hexagonal Gd$_{3}$Au$_{7}$Sn$_{3}$ [#176] was studied in DFT (r2SCAN), where its bulk modulus equals 93 GPa.
LaMg2Zn2Sn2 [R-3m] was studied in DFT (r2SCAN), where its bulk modulus equals 56 GPa.
ZrPt6Ga [P4/mmm] was studied in DFT (r2SCAN), where its bulk modulus equals 237 GPa.
Within DFT (PBEsol), TiSn5In2O2 [I4/mmm] is found to have a bulk modulus of 60 GPa.
Within r²SCAN+rVV10, tetragonal ScGeSb [#129] is found to have a bulk modulus of 85 GPa.
trigonal Mg$_{7}$Ag$_{2}$ [#164] was studied in DFT (r2SCAN), where its bulk modulus equals 49 GPa.
triclinic LiFe(AsO$_{4}$)(OH) [#2] was studied in r²SCAN+U, where its bulk modulus equals 82 GPa.
tetragonal Cu$_{2}$BeGeSe$_{4}$ [#121] was studied in DFT (r2SCAN), where its bulk modulus equals 72 GPa.